Simulation summary

crystal, space group, functional, calculated monolayer bandgap E_g [eV]
Bi₂O₂IBr, P4mm, hybrid DFT (HSE06), 2.33
CeCdCl6, C2/m, r2SCAN+rVV10, 1.63
In₂UI₄Cl₂, C2/m, hybrid DFT (HSE06), 2.72
SnSb₂Se₅, P1, hybrid DFT (HSE06), 2.31
CdAt, P-3m1, hybrid DFT (HSE06), 2.40
TlCdCl₂F, P2₁/m, hybrid DFT (HSE06), 4.96
TiCl₂F, Immm, hybrid DFT (HSE06), 2.69
Sr2AuAl, R3m, r2SCAN+rVV10, 0.00
In₂S₃, P3̄m1, hybrid DFT (HSE06), 1.91
TiNBr, Pmmn, hybrid DFT (HSE06), 1.60
AgSbI, P-1, hybrid DFT (HSE06), 1.44
Nb₂WSeS₅, Cm, r2SCAN+rVV10, 0.00
Pd₂GeO₆, C2/m, hybrid DFT (HSE06), 3.33
Hg2Sn3S8, C2/m, hybrid DFT (HSE06), 2.15
Mo₃SeCl₇, P3m1, hybrid DFT (HSE06), 2.57
Li₃(TeO₃)(OH), P2₁/m, hybrid DFT (HSE06), 5.30
Sc₂S₃, P3̄m1, hybrid DFT (HSE06), 2.99